First-principles data

r²SCAN run on rhombohedral zinc beryllium sulfide (ZnBeS₂) [#160] finished: constant-volume heat capacity at 50 K = 13.6 J/(mol K), constant-volume heat capacity at 100 K = 36.0 J/(mol K), constant-volume heat capacity at 200 K = 68.4 J/(mol K), constant-volume heat capacity at 298 K = 82.4 J/(mol K), constant-volume heat capacity at 600 K = 94.8 J/(mol K), constant-volume heat capacity at 1000 K = 98.0 J/(mol K)
r2SCAN+rVV10 run on orthorhombic BrPoSc [#59] finished: constant-volume heat capacity at 50 K = 36.3 J/(mol K), constant-volume heat capacity at 100 K = 57.6 J/(mol K), constant-volume heat capacity at 200 K = 69.3 J/(mol K), constant-volume heat capacity at 298 K = 72.3 J/(mol K), constant-volume heat capacity at 600 K = 74.1 J/(mol K), constant-volume heat capacity at 1000 K = 74.7 J/(mol K)
r²SCAN run on rhombohedral Ag₃S₈TeY₃ [#166] finished: constant-volume heat capacity at 50 K = 138 J/(mol K), constant-volume heat capacity at 100 K = 244 J/(mol K), constant-volume heat capacity at 200 K = 328 J/(mol K), constant-volume heat capacity at 298 K = 352 J/(mol K), constant-volume heat capacity at 600 K = 369 J/(mol K), constant-volume heat capacity at 1000 K = 372 J/(mol K)
r2SCAN+rVV10 run on Rb4ZnSb2 [R-3m] finished: constant-volume heat capacity at 50 K = 122.5 J/(mol K), constant-volume heat capacity at 100 K = 154.7 J/(mol K), constant-volume heat capacity at 200 K = 168.7 J/(mol K), constant-volume heat capacity at 298 K = 171.5 J/(mol K), constant-volume heat capacity at 600 K = 173.6 J/(mol K), constant-volume heat capacity at 1000 K = 174.3 J/(mol K)